Simulation summary

crystal & method & remark & result \\
\hline
SnSb$_{2}$Te$_{4}$/PtSTe van der Waals heterostructure & r2SCAN+rVV10 with HSE06 band edges & this method failed a lab check: barrier for holes & valence band step from SnSb$_{2}$Te$_{4}$ to PtSTe -0.034 eV \\
SnS/PtSe$_{2}$ van der Waals heterostructure & r2SCAN+rVV10 with HSE06 band edges & this method failed a lab check: barrier for holes & valence band step from SnS to PtSe$_{2}$ -0.513 eV \\